We ran DFT-r2SCAN on Pd6Cu2Au intermetallic (Fmmm, No. 69) and found that its ε2 at 3 eV excluding the intraband (Drude) term is 9.5 and its ε2 at 5 eV excluding the intraband (Drude) term is 5.5.

When Mg(Hg) in MgHgSe2 (magnesium mercury selenide) (P3m1, No. 156) (under the most favorable growth conditions for the defect) is calculated with r2SCAN+rVV10 with HSE06 band edges, the ΔEf(q = +2) with the Fermi energy at the VBM is 0.62 eV and the ΔEf(q = 0) with the Fermi energy at the VBM is -0.07 eV.

We ran DFT-r2SCAN on Lu2Mo3O12 (lutetium molybdenum oxide) (C2/c, No. 15) (evaluated at temperature T = 600 K) and found that its lattice thermal conductivity along the a axis is 1.1 W m-1 K-1, its κL along b is 1.2 W m-1 K-1 and its lattice thermal conductivity κl in the c direction is 1.1 W m-1 K-1.

When α-NaOH (Cmcm) is calculated with r2SCAN+rVV10, the electron effective mass parallel to the layers is 0.48 mₑ, the electron effective mass for density of states calculations is 0.50 mₑ, the Nc at 300 K is 9e+18 cm^-3, the hole effective mass mp* is 2.2 mₑ, the in-plane hole effective mass is 1.6 mₑ and the valence band DOS mass is 5.4 mₑ.

We ran DFT-PBEsol on SiC (P42/mnm, No. 136) (-3% uniaxial deformation along [100]) and found that its frequency of the lowest Γ-point optical mode (negative values denote imaginary frequencies) is 137.5 cm⁻¹, its lattice thermal conductivity at 300 K, averaged over x, y and z is 408.1 W m-1 K-1, its lattice thermal conductivity κ⊥ (normal to c) at 300 K is 350.1 W m-1 K-1, its κph ∥ c at 300 K is 523.9 W m-1 K-1 and its average κL at 300 K (isotopically pure) is 447.6 W m-1 K-1. As measured, SiC (6H, P63mc) has a thermal conductivity of 4.9 W/(cm K) (single crystal, in the basal plane, 300 K, n-type, N impurity 1e17 per cm3, longitudinal heat flow). As measured, unstrained SiC (6H, P63mc) has a thermal conductivity of 273 W/(m K) (single crystal, along c, 300 K, semi-insulating). As measured, unstrained SiC (hexagonal (4H/6H)) has a thermal conductivity of 500 W/(m K).

We ran DFT-PBEsol on ZrPtZn intermetallic (P-62m, No. 189) and found that its elastic constant C33 is 176.0 GPa, its elastic constant C44 is 73.20 GPa, its Poisson's ratio (Voigt–Reuss–Hill average) is 0.348, its longitudinal acoustic velocity (polycrystalline average) is 4.549 km/s, its speed of sound (shear waves, polycrystal) is 2.194 km/s and its ΘD (elastic) is 285.8 K.

When Ba2NaAuO4 (barium sodium gold oxide) (P4/mmm, No. 123) is calculated with SevenNet-l3i5 (machine-learned potential), the ΔHf is -1.75 eV/atom.

When MnCr2Se4 (manganese chromium selenide) (Fd-3m, No. 227) is calculated with DFT-r2SCAN, the closest Mn–Se contact distance is 2.51 angstrom and the closest Cr–Se contact distance is 2.56 angstrom.

We ran DFT-PBEsol on Zn2SSe (R3m) and found that its frequency of the lowest Γ-point optical mode (negative values denote imaginary frequencies) is 61.41 cm⁻¹, its lattice thermal conductivity at 300 K, averaged over x, y and z is 16.98 W m-1 K-1, its lattice thermal conductivity κ⊥ (normal to c) at 300 K is 17.29 W m-1 K-1, its κph ∥ c at 300 K is 16.37 W m-1 K-1 and its average κL at 300 K (isotopically pure) is 17.79 W m-1 K-1.

When C12H14Cl2I4N2Pb (P21/c, No. 14) is calculated with r2SCAN+rVV10, the E above hull is 164 meV per atom, the crystal binding energy relative to isolated atoms is 4.38 eV/atom, the theoretical density is 2.96 g/cm^3 and the ΔEf with SOC is -0.187 eV/atom.

When Sr2ScSnO6 (strontium scandium tin oxide) (Fm-3m, No. 225) is calculated with DFT-r2SCAN, the DOS at EF with SOC is 0.44 per eV per atom.

When the Al2O3/Ge (100) interface is calculated with r2SCAN with hybrid band edges (remark: a learned potential made the glass; this method failed its lab check), the hole tunneling barrier is 3.30 eV and the internal photoemission barrier is 3.82 eV.

When electrons in BaBiO(BO3) (Pnma) is calculated with HSE06 + spin-orbit coupling, the 300 K Seebeck coefficient when doped to 1e+18 carriers per cubic centimeter is -598 μV K⁻¹, the 300 K Seebeck coefficient when doped to 1e+19 carriers per cubic centimeter is -402 μV K⁻¹, the 300 K Seebeck coefficient when doped to 1e+20 carriers per cubic centimeter is -225 μV K⁻¹ and the 300 K Seebeck coefficient when doped to 1e+21 carriers per cubic centimeter is -105 μV K⁻¹.

We ran DFT-HSE06 on Ni(i) in rock salt MgO (remark: further charges may be stable) and found that its trap level Et − Ev (+2/+1) is 1.87 eV, its trap depth Ec − Et (+2/+1) is 4.68 eV, its trap level Et − Ev (+1/0) is 4.24 eV and its trap depth Ec − Et (+1/0) is 2.30 eV.

When Ba2MnSe4 (Pnma) is calculated with r2SCAN+rVV10, the ΔHf is -1.60 eV/atom.

When NiPtCuSn intermetallic (Pmmm, No. 47) is calculated with DFT-r2SCAN, the unscreened free-carrier plasma energy ħω_p is 6.03 eV, the unscreened plasma energy (minimum over polarisation directions) is 4.66 eV, the position of the lowest plasmon resonance is 15.70 eV, the plasmonic quality factor −ε1/ε2 at 633 nm is 0.13, the solar absorptance of an opaque sample is 39 % and the daylight transmittance of a 10 nm film is 24 %.